DFT results

Ca6ZrO8 [Fm-3m, cubic]
functional: DFT-r2SCAN
modulus of rigidity (G): 73 GPa
elastic modulus: 179 GPa

NaCr2AmO8 [I-4m2, tetragonal]
functional: DFT-r2SCAN
modulus of rigidity (G): 29.4 GPa
elastic modulus: 78.0 GPa
Poisson's ratio: 0.33
crystal density: 5.01 g cm⁻³
bulk modulus (K): 73.2 GPa
universal anisotropic index: 4.2

rutile-type palladium difluoride
functional: DFT-r2SCAN
modulus of rigidity (G): 19.2 GPa
elastic modulus: 54.1 GPa
Poisson's ratio: 0.41
crystal density: 5.69 g cm⁻³
bulk modulus (K): 97.6 GPa
universal anisotropic index: 12
experimental value: density = 5.76 g/cm³ (tetragonal, 298 K)

GaSeS [P1]
functional: r2SCAN+rVV10
modulus of rigidity (G): 19.0 GPa
elastic modulus: 46.9 GPa
Poisson's ratio: 0.23
crystal density: 4.30 g cm⁻³
bulk modulus (K): 24.2 GPa
universal anisotropic index: 4.2

ScNiSn [Pnma, orthorhombic]
functional: DFT-r2SCAN
modulus of rigidity (G): 43.4 GPa
elastic modulus: 115 GPa
Poisson's ratio: 0.32
crystal density: 6.84 g cm⁻³
bulk modulus (K): 107 GPa
universal anisotropic index: 0.48

AgCo3Pd2Se8 [R3m, rhombohedral]
functional: DFT-r2SCAN
modulus of rigidity (G): 25.1 GPa
elastic modulus: 69.3 GPa
Poisson's ratio: 0.38
crystal density: 6.95 g cm⁻³
bulk modulus (K): 94.6 GPa
universal anisotropic index: 0.14

Ni4GaSb12 [Im-3, cubic]
functional: DFT-r2SCAN
modulus of rigidity (G): 33.5 GPa
elastic modulus: 88.2 GPa
Poisson's ratio: 0.32
crystal density: 7.47 g cm⁻³
bulk modulus (K): 79.7 GPa
universal anisotropic index: 0.48

Ca5ZnO6 [C2/m, monoclinic]
functional: r2SCAN+rVV10
modulus of rigidity (G): 73 GPa
elastic modulus: 183 GPa

FeNb2S4 [P-3m1, trigonal]
functional: r2SCAN+rVV10
modulus of rigidity (G): 45.8 GPa
elastic modulus: 114 GPa
Poisson's ratio: 0.24
crystal density: 5.21 g cm⁻³
bulk modulus (K): 66.4 GPa
universal anisotropic index: 1.7

Y4As3 [R-3m, rhombohedral]
functional: r2SCAN+rVV10
modulus of rigidity (G): 38 GPa
elastic modulus: 96 GPa

Pt2Bi3Sb [P21, monoclinic]
functional: r2SCAN+rVV10
modulus of rigidity (G): 42.3 GPa
elastic modulus: 112 GPa
Poisson's ratio: 0.32
crystal density: 12.7 g cm⁻³
bulk modulus (K): 103 GPa
universal anisotropic index: 0.46

CaMg3Pd [Cmmm, orthorhombic]
functional: DFT-r2SCAN
modulus of rigidity (G): 23.3 GPa
elastic modulus: 59.6 GPa
Poisson's ratio: 0.28
crystal density: 3.13 g cm⁻³
bulk modulus (K): 44.1 GPa
universal anisotropic index: 0.69

MgZr(BO3)2 [R-3, rhombohedral]
functional: DFT-r2SCAN
modulus of rigidity (G): 82.3 GPa
elastic modulus: 209 GPa
Poisson's ratio: 0.27
crystal density: 3.91 g cm⁻³
bulk modulus (K): 145 GPa
universal anisotropic index: 0.77

AuScO2 [P63/mmc, hexagonal]
functional: DFT-r2SCAN
modulus of rigidity (G): 44 GPa
elastic modulus: 121 GPa

ScNiIrSn [F-43m, cubic]
functional: DFT-r2SCAN
modulus of rigidity (G): 46.7 GPa
elastic modulus: 128 GPa
Poisson's ratio: 0.37
crystal density: 10.7 g cm⁻³
bulk modulus (K): 166 GPa
universal anisotropic index: 3.9

La4AsPS2 [P2/m, monoclinic]
functional: r2SCAN+rVV10
modulus of rigidity (G): 46.0 GPa
elastic modulus: 116 GPa
Poisson's ratio: 0.26
crystal density: 5.60 g cm⁻³
bulk modulus (K): 80.2 GPa
universal anisotropic index: 1.3

KNi9Ge4 [I4/mcm, tetragonal]
functional: DFT-r2SCAN
modulus of rigidity (G): 51 GPa
elastic modulus: 138 GPa

Sc2Zr3Ge4 [P21/c, monoclinic]
functional: DFT-r2SCAN
modulus of rigidity (G): 62.3 GPa
elastic modulus: 158 GPa
Poisson's ratio: 0.27
crystal density: 6.13 g cm⁻³
bulk modulus (K): 112 GPa
universal anisotropic index: 0.50

ZnBeTe2 [Pmc21]
functional: r2SCAN+rVV10
modulus of rigidity (G): 32.1 GPa
elastic modulus: 80.9 GPa
Poisson's ratio: 0.26
crystal density: 5.44 g cm⁻³
bulk modulus (K): 55.9 GPa
universal anisotropic index: 0.23

LaFeZr2N4 [Cmcm]
functional: DFT-r2SCAN
modulus of rigidity (G): 107 GPa
elastic modulus: 273 GPa
Poisson's ratio: 0.27
crystal density: 6.97 g cm⁻³
bulk modulus (K): 197 GPa
universal anisotropic index: 0.07

Ca2Cu2Si3 [Cmcm, orthorhombic]
functional: DFT-r2SCAN
modulus of rigidity (G): 58.1 GPa
elastic modulus: 141 GPa
Poisson's ratio: 0.22
crystal density: 3.87 g cm⁻³
bulk modulus (K): 82.5 GPa
universal anisotropic index: 0.07

CH2N4O [P41212, tetragonal]
functional: r2SCAN+rVV10
modulus of rigidity (G): 6.7 GPa
elastic modulus: 17.5 GPa
Poisson's ratio: 0.30
crystal density: 1.81 g cm⁻³
bulk modulus (K): 14.3 GPa
universal anisotropic index: 7.6

Sc5Pt4Zn [P4/mmm, tetragonal]
functional: DFT-r2SCAN
modulus of rigidity (G): 49.3 GPa
elastic modulus: 132 GPa
Poisson's ratio: 0.33
crystal density: 9.99 g cm⁻³
bulk modulus (K): 131 GPa
universal anisotropic index: 0.32

Sc2Ir5SnSi2 [P4/mbm, tetragonal]
functional: DFT-r2SCAN
modulus of rigidity (G): 111 GPa
elastic modulus: 284 GPa
Poisson's ratio: 0.28
crystal density: 12.9 g cm⁻³
bulk modulus (K): 215 GPa
universal anisotropic index: 0.05

Hf4GaC2 [R-3m]
functional: DFT-r2SCAN
modulus of rigidity (G): 100 GPa
elastic modulus: 244 GPa

CuC3N3H4Br [P-1, triclinic]
functional: r2SCAN+rVV10
modulus of rigidity (G): 8.9 GPa
elastic modulus: 23.8 GPa
Poisson's ratio: 0.34
crystal density: 2.66 g cm⁻³
bulk modulus (K): 19.2 GPa
universal anisotropic index: 11

Zr3Mn8Al [Cm, monoclinic]
functional: DFT-r2SCAN
modulus of rigidity (G): 63.0 GPa
elastic modulus: 146 GPa
Poisson's ratio: 0.16
crystal density: 6.41 g cm⁻³
bulk modulus (K): 71.1 GPa
universal anisotropic index: 0.14

Ba2LaIrO6 [P42/m]
functional: DFT-r2SCAN
modulus of rigidity (G): 39.6 GPa
elastic modulus: 108 GPa
Poisson's ratio: 0.36
crystal density: 7.40 g cm⁻³
bulk modulus (K): 131 GPa
universal anisotropic index: 3.6

Na4Pd2O [I4/mmm]
functional: DFT-r2SCAN
modulus of rigidity (G): 24 GPa
elastic modulus: 64 GPa

C12H36AgBiI12N4 [P-1, triclinic]
functional: r2SCAN+rVV10
modulus of rigidity (G): 6.7 GPa
elastic modulus: 17.3 GPa
Poisson's ratio: 0.29
crystal density: 3.54 g cm⁻³
bulk modulus (K): 13.6 GPa
universal anisotropic index: 0.99

Zr4N5 [I4/m]
functional: DFT-r2SCAN
modulus of rigidity (G): 129 GPa
elastic modulus: 322 GPa
Poisson's ratio: 0.25
crystal density: 6.15 g cm⁻³
bulk modulus (K): 207 GPa
universal anisotropic index: 0.20

ScPtGa [Pnma]
functional: DFT-r2SCAN
modulus of rigidity (G): 37.6 GPa
elastic modulus: 103 GPa
Poisson's ratio: 0.37
crystal density: 9.93 g cm⁻³
bulk modulus (K): 128 GPa
universal anisotropic index: 1.1